Computed values

tetragonal IrInGe [P4/nmm, #129] by DFT (r2SCAN) → number of 5d electrons per iridium atom in filled states 8.1, occupied Ir 5d band centre relative to EF -2.97 eV, number of 5s electrons per indium atom in filled states 1.1, occupied In 5s band centre relative to EF -6.22 eV, number of 5p electrons per indium atom in filled states 1.9, occupied In 5p band centre relative to EF -3.91 eV
monoclinic bismuth telluroiodide [P2₁/m, #11], vacancy on the Bi sublattice (V_Bi) by r²SCAN+rVV10 with HSE06 band edges → PL band width W(300 K) for hole capture by the -3 state 0.31 eV
AuSbSe [Pm] by DFT (r2SCAN) → Fermi-level density of states g(EF) in the presence of SOC 0.31 per eV per atom
ZrS2I2 [P-1], sheet, 2 layers by r²SCAN+D3(BJ) → energy of cleavage 0.22 J/m^2
cubic copper nitride [Pm3̄m, #221], Cd-for-Cu substitution (Cd_Cu), atomic chemical potentials pinned by the products of host decomposition by r²SCAN with HSE06 band edges (remark: further charges may be stable) → charge-state -1 formation energy (EF at the VB maximum) 2.04 eV
ilmenite cobalt titanate by r²SCAN+U → crystallographic density Dx 4.97 g/cm^3, formation energy with respect to competing phases -1 meV per atom; vs expt.: density 5 g/cm³ (rhombohedral, 298 K)
tetragonal Ti₂PdSn [P4/mmm, #123] by DFT (r2SCAN) → CIE L* 75, colour parameter a* 1, CIE b* 7, C* 8
trigonal basic mercuric sulfate [P3₁, #144] by DFT (r2SCAN) → average Hg Bader charge 1.13 e, average S Bader charge 4.04 e, average O Bader charge -1.24 e
orthorhombic Ca₂La₃Ru [Immm, #71] by DFT (r2SCAN) → unscreened free-carrier plasma energy ħω_p 2.37 eV, minimum principal-axis bare plasma energy ħω_p,min 1.93 eV, lowest bulk plasmon energy 9.67 eV, −Re(ε)/Im(ε) at a wavelength of 633 nm 0.48, αs (opaque sample) 41 %, visible light transmittance of a 10 nm film 36 %
orthorhombic Na₂TlSn₂Cl₇ [Imm2, #44] by r²SCAN+rVV10 → average volume per atom 29.3 Å^3/atom
film of cubic InAs(110) on trigonal CaMg₂Bi₂(0001) by r²SCAN+rVV10 → ideal work of separation (W_sep) 0.72 J/m^2, d_min (film–substrate) 2.56 Å
Zn2(PO4)(OH) [P-1], at 300 K by DFT (r2SCAN) → size of cubic forces relative to harmonic forces in per cent for classical thermal motion 15, four-phonon percentage of the total scattering rate of heat-carrying phonons 12, tunnelling contribution as a percentage of thermal conductivity 10